Computed values

Calculations on V$_{2}$CuScO$_{7}$ [C2] with r2SCAN-L yield a unit cell volume (22 atoms) of 280.4 Å³ and a volume per atom of 12.75 Å³.
With r2SCAN+rVV10, we obtain for Nb$_{3}$O$_{5}$F$_{4}$ [P1] a unit cell volume (12 atoms) of 183.1 Å³.
Calculations on PNbS4 [I-4] with DFT-PBE yield a unit cell volume (Z = 2) of 329.4 Å³.
Calculations on BaSi$_{7}$ [C2/m] with r2SCAN+rVV10 yield a unit cell volume (Z = 4) of 635.5 Å³.
With DFT-PBE, we obtain for Nb$_{2}$CN [I4/mmm] a unit cell volume (32 atoms) of 353.8 Å³.
With DFT (r2SCAN), we obtain for CaZrO3 [R3c] a unit cell volume (hexagonal axes, Z = 6) of 397.5 Å³.
With DFT (r2SCAN), we obtain for B2AsN [P-4m2] a unit cell volume (Z = 1) of 38.28 Å³ and a volume per atom of 9.571 Å³.
Calculations on Co$_{4}$PtFe$_{3}$ [P4/mmm] with DFT-PBEsol yield a unit cell volume of 91.62 Å³, a number of formula units Z of 1 and a volume per atom of 11.45 Å³.
With r2SCAN+rVV10, we obtain for C$_{18}$H$_{26}$Lu$_{2}$N$_{2}$O$_{20}$ [P$\bar{1}$] a unit cell volume of 650.8 Å³ and a number of atoms in the cell of 68.
Calculations on Ni2GaAl [Fm-3m] with DFT (r2SCAN) yield a unit cell volume of 188.8 Å³ and a number of formula units Z of 4.
Calculations on HfPd3 [Pm-3m] with r2SCAN+rVV10 yield a unit cell volume (4 atoms) of 62.43 Å³.
Calculations on CdCaSrF$_{6}$ [P$\bar{3}$1c] with DFT (r2SCAN) yield a unit cell volume (Z = 2) of 301.3 Å³.
With r2SCAN+SOC, we obtain for HfNbW2C4 [Cmmm] a unit cell volume of 176.0 Å³, a number of atoms in the cell of 16 and a volume per atom of 11.00 Å³.
Calculations on KAuS [Cmcm] with DFT-PBEsol yield a unit cell volume (12 atoms) of 322.8 Å³.
Calculations on In$_{3}$PAs$_{2}$ [Imm2] with DFT (LDA) yield a unit cell volume of 316.9 Å³, a number of atoms in the cell of 12 and a volume per atom of 26.41 Å³.
Calculations on SnCdSe2 [P4/mmm] with DFT-PBEsol yield a unit cell volume of 96.88 Å³, a number of formula units Z of 1 and a volume per atom of 24.22 Å³.